Computed values

MS-B86bl predicts that Al3Co3NbTa (P4mm, No. 99) ((001) plane strained biaxially by +2%, remaining dimensions unchanged) has a DOS within ~0.2 eV of EF of 0.979 states/eV per atom, a strain energy of 12.36 meV atom⁻¹ and an average of the two in-plane principal stresses (tension taken as positive) of 6.884 GPa. r2SCAN+rVV10 with HSE06 band edges predicts that SrO(100) (Fm-3m) with a ScS(100) (Fm-3m) overlayer, lattice match 2 (remark: this method failed a lab check: a barrier's change between two metals on one substrate) has a Schottky barrier to the conduction band of 1.06 eV and a Schottky barrier to the valence band of 3.71 eV. DFT (LDA) predicts that Bi3Al5Se3 (Pmm2, No. 25) (remark: doubtful: the gap is so narrow that the bands may be crossed or inverted) has a calculated band gap of 0.07 eV. HSE06+D3 gives ZnGa2S4 (zinc thiogallate) (Pnma, No. 62) a net magnetization of 0.00 Bohr magnetons per atom. LC-ωPBE+SOC gives SnZn2Cs4Si (Amm2, No. 38) a lowest optical phonon frequency at Γ (imaginary shown as negative) of 33.47 cm-1. r2SCAN+rVV10 predicts that CrAlTe4 (P2/m, No. 10) has a single-crystal elastic constant C11 of 45.7 GPa, a single-crystal elastic constant C12 of 24.4 GPa, a single-crystal elastic constant C13 of 31.8 GPa, a single-crystal elastic constant C22 of 62.7 GPa, a single-crystal elastic constant C23 of 36.9 GPa and a single-crystal elastic constant C33 of 49.9 GPa. DFT-r2SCAN gives Sn in dilute solid solution in NiSi (nickel monosilicide) (Pmmn, No. 59) (remark: it replaces Si; with a chemical potential of -0.16 eV for the replaced atom) a solution enthalpy referenced to the pure solute element of 1.73 eV. DFT-r2SCAN gives CuCaSrGe2Si (Fmmm, No. 69) an absolute value of eQV_zz/h at the calcium nucleus of 0.238 MHz, a highest pure quadrupole resonance frequency of calcium of 0.048 MHz, an electric field gradient Vzz at Cu of 4.91 ×10²¹ V/m², a η of the EFG at Cu of 0.26, an absolute value of eQV_zz/h at the copper nucleus of 26.1 MHz and a highest pure quadrupole resonance frequency of copper of 13.2 MHz.